DFT results

At the r2SCAN level, In2 Pd8 Se1 (space group P4/mmm, No. 123) shows an E above hull of 0.0 meV per atom, a cohesion energy of 4.10 eV/atom, a DOS(EF) of 0.29 per eV per atom, an unrenormalized Sommerfeld coefficient γ0 of 7.6 mJ/(mol K²) and a mass density of 10.75 g/cc.
According to r2SCAN+U+rVV10, Ag2 Cl8 Ni1 Sr1 (space group P2/m, No. 10) has an E above hull of 102 meV per atom, a DOS(EF) of 0.33 per eV per atom, an unrenormalized Sommerfeld coefficient γ0 of 9.4 mJ/(mol K²) and a mass density of 3.74 g/cc.
At the r2SCAN+rVV10 level, P1 Se4 Th5 (space group I4/mmm, No. 139) shows an E above hull of 18 meV per atom, a cohesion energy of 6.36 eV/atom, a DOS(EF) of 0.64 per eV per atom, an unrenormalized Sommerfeld coefficient γ0 of 15.0 mJ/(mol K²), a mass density of 9.71 g/cc and a DFT+SOC formation energy of -1.741 eV/atom.
At the r2SCAN level, K2 Sn4 Sr1 (space group C2/c, No. 15) shows an E above hull of 55 meV per atom, a cohesion energy of 2.79 eV/atom, a DOS(EF) of 0.12 per eV per atom, an unrenormalized Sommerfeld coefficient γ0 of 1.96 mJ/(mol K²), a mass density of 4.44 g/cc and a DFT+SOC formation energy of -0.426 eV/atom.
According to r2SCAN, La2Pt3ZnGe4 (space group P-4m2) has an E above hull of 0.0 meV per atom, a cohesion energy of 5.14 eV/atom, a DOS(EF) of 0.36 per eV per atom, an unrenormalized Sommerfeld coefficient γ0 of 8.5 mJ/(mol K²), a mass density of 10.39 g/cc and a DFT+SOC formation energy of -0.945 eV/atom.
At the r2SCAN level, NiZn3 (space group P63/mmc) shows an E above hull of 34 meV per atom, a cohesion energy of 2.44 eV/atom, a DOS(EF) of 0.37 per eV per atom, an unrenormalized Sommerfeld coefficient γ0 of 3.48 mJ/(mol K²) and a mass density of 8.42 g/cc.
According to r2SCAN+rVV10, As3Se4 (space group R-3m) has an E above hull of 133 meV per atom, a cohesion energy of 2.85 eV/atom, a DOS(EF) of 0.44 per eV per atom, an unrenormalized Sommerfeld coefficient γ0 of 7.28 mJ/(mol K²) and a mass density of 5.65 g/cc.
According to r2SCAN, Sr5Ca (space group Amm2) has an E above hull of 0.0 meV per atom, a cohesion energy of 1.87 eV/atom, a DOS(EF) of 0.48 per eV per atom, an unrenormalized Sommerfeld coefficient γ0 of 6.84 mJ/(mol K²) and a mass density of 2.45 g/cc.
According to r2SCAN+rVV10, LaYSb (space group I4/mmm) has an E above hull of 2 meV per atom, a cohesion energy of 4.83 eV/atom, a DOS(EF) of 0.71 per eV per atom, an unrenormalized Sommerfeld coefficient γ0 of 5.04 mJ/(mol K²), a mass density of 6.21 g/cc and a DFT+SOC formation energy of -1.041 eV/atom.
According to r2SCAN, Co5 Ti6 Zn1 (space group Immm, No. 71) has an E above hull of 32 meV per atom, a cohesion energy of 4.79 eV/atom, a DOS(EF) of 0.59 per eV per atom, an unrenormalized Sommerfeld coefficient γ0 of 16.7 mJ/(mol K²) and a mass density of 6.54 g/cc.
According to r2SCAN, Ru3 Sb2 Sc3 Si1 (space group P6̄2m, No. 189) has an E above hull of 0.0 meV per atom, a cohesion energy of 5.41 eV/atom, a DOS(EF) of 0.28 per eV per atom, an unrenormalized Sommerfeld coefficient γ0 of 6.03 mJ/(mol K²), a mass density of 7.44 g/cc and a DFT+SOC formation energy of -0.884 eV/atom.
According to r2SCAN+rVV10, Ba6 Bi1 I5 (space group C2/m, No. 12) has an E above hull of 1 meV per atom, a cohesion energy of 3.52 eV/atom, a DOS(EF) of 0.54 per eV per atom, an unrenormalized Sommerfeld coefficient γ0 of 15.2 mJ/(mol K²), a mass density of 5.43 g/cc and a DFT+SOC formation energy of -1.573 eV/atom.